Simulation summary

When NbWSe<sub>5</sub> (space group #11) (+2.4% (100) biaxial strain, out-of-plane dimension fixed) is calculated with GFN1-xTB (tight binding), the density of states N(E) averaged over approximately E<sub>F</sub> ± 0.4 eV is 0.482 states/eV per atom, the total energy per atom referenced to zero strain is 10.77 meV/atom and the direction-averaged in-plane stress σ<sub>ip</sub> (positive for tension) is 3.448 GPa. We ran r²SCAN on Hf substituting for Ta in Ta (space group Im-3m) (1 in 32) and found that its density of states N(E) averaged over approximately E<sub>F</sub> ± 0.4 eV is 1.273 states/eV per atom. We ran DFT-LDA on Li2GaMnSe4 (space group P2/m) (no spin) and found that its density of states N(E) averaged over approximately E<sub>F</sub> ± 0.4 eV is 0.817 states/eV per atom. When C₁₂H₈Br₂AuN₄ (space group P-1) is calculated with DFT-LDA (remark: doubtful: a missing or small moment may come from starting with too little spin, or none), the density of states N(E) averaged over approximately E<sub>F</sub> ± 0.4 eV is 0.105 states/eV per atom. We ran r²SCAN on a neutral missing indium atom in La<sub>3</sub>InSn<sub>3</sub> (space group #2) (28-atom supercell) and found that its density of states N(E) averaged over approximately E<sub>F</sub> ± 0.4 eV is 0.691 states/eV per atom. We ran r²SCAN on Zr6Fe3Al8Ni (space group P-1) (far pair) (remark: not the ground state) and found that its density of states N(E) averaged over approximately E<sub>F</sub> ± 0.4 eV is 0.716 states/eV per atom and its spin polarization near the Fermi level is 2.66 %. We ran GGA-PBEsol on ordered Zr<sub>0.5</sub>Ti<sub>0.5</sub>B (space group #14) and found that its density of states N(E) averaged over approximately E<sub>F</sub> ± 0.4 eV is 0.600 states/eV per atom. We ran vdW-DF-cx on Mo<sub>2</sub>GaC MAX phase (space group #194) and found that its density of states N(E) averaged over approximately E<sub>F</sub> ± 0.4 eV is 0.591 states/eV per atom. When LuRu (space group #221) is calculated with rSCAN, the density of states N(E) averaged over approximately E<sub>F</sub> ± 0.4 eV is 0.896 states/eV per atom. We ran r2SCAN+SOC on a bismuth-for-tin substitution in CaNi<sub>4</sub>Sn<sub>2</sub> (space group #140) (1-in-8 replacement) and found that its density of states N(E) averaged over approximately E<sub>F</sub> ± 0.4 eV is 0.636 states/eV per atom. When W₂Ta₆SeSTe₁₄ (space group Pm, no. 6) is calculated with DFT-LDA (remark: doubtful: the cells may differ in a second way, such as a distortion that only some of them made, so their differences needn't come from the stated change), the density of states N(E) averaged over approximately E<sub>F</sub> ± 0.4 eV is 0.586 states/eV per atom. We ran BLYP on a tungsten-for-vanadium substitution in Ta<sub>2</sub>VMoC<sub>2</sub> (space group #156) (1-in-4 replacement) and found that its density of states N(E) averaged over approximately E<sub>F</sub> ± 0.4 eV is 0.435 states/eV per atom. When Mg<sub>5</sub>Rh<sub>6</sub>Bi (space group #12) is calculated with OFR2, the density of states N(E) averaged over approximately E<sub>F</sub> ± 0.4 eV is 0.381 states/eV per atom. We ran r2SCAN+D3(BJ) on TaWS4 (space group Pmma) and found that its density of states N(E) averaged over approximately E<sub>F</sub> ± 0.4 eV is 0.397 states/eV per atom, its modulus of rigidity (Hill average) is 37.49 GPa, its Hill-averaged Young's modulus is 92.98 GPa and its isotropic Poisson ratio (VRH) is 0.240. When a cadmium-for-gallium substitution in La<sub>3</sub>Ni<sub>4</sub>Ga<sub>2</sub> (space group #12) (1-in-6 replacement) is calculated with HSE, the density of states N(E) averaged over approximately E<sub>F</sub> ± 0.4 eV is 0.577 states/eV per atom. When a neutral missing niobium atom in PtNb<sub>2</sub>S<sub>4</sub>Se<sub>2</sub> (space group #12) (27-atom supercell) is calculated with optB88-vdW, the density of states N(E) averaged over approximately E<sub>F</sub> ± 0.4 eV is 0.261 states/eV per atom. We ran rVV10 on Bi substituting for Pt in TiPtTe4 (space group P-3m1) (1 in 4) and found that its density of states N(E) averaged over approximately E<sub>F</sub> ± 0.4 eV is 0.612 states/eV per atom. We ran WC on HgO2 (space group Pa-3) (at 5 GPa) and found that its density of states N(E) averaged over approximately E<sub>F</sub> ± 0.4 eV is 0.282 states/eV per atom. When Zr<sub>4</sub>Ag (space group #139) is calculated with GGA-PBEsol, the density of states N(E) averaged over approximately E<sub>F</sub> ± 0.4 eV is 0.957 states/eV per atom. We ran r²SCAN on PdCu<sub>4</sub> (space group #84) (+1.2% isotropic strain within the (001) plane) and found that its density of states N(E) averaged over approximately E<sub>F</sub> ± 0.4 eV is 0.296 states/eV per atom, its total energy per atom referenced to zero strain is 1.021 meV/atom and its direction-averaged in-plane stress σ<sub>ip</sub> (positive for tension) is 1.331 GPa. When La6As2SbBi3 (space group C2/m) (at 6 GPa) is calculated with r2SCAN+SOC, the density of states N(E) averaged over approximately E<sub>F</sub> ± 0.4 eV is 0.188 states/eV per atom. We ran HSE on Pu<sub>2</sub>TaRh<sub>9</sub> (space group #164) (remark: doubtful: a missing or small moment may come from starting with too little spin, or none) and found that its density of states N(E) averaged over approximately E<sub>F</sub> ± 0.4 eV is 1.130 states/eV per atom. We ran BLYP on La<sub>2</sub>Al (space group #62) and found that its density of states N(E) averaged over approximately E<sub>F</sub> ± 0.4 eV is 1.083 states/eV per atom. When HfTiSe<sub>2</sub>Te<sub>2</sub> (space group #164) is calculated with HSEsol, the density of states N(E) averaged over approximately E<sub>F</sub> ± 0.4 eV is 0.322 states/eV per atom.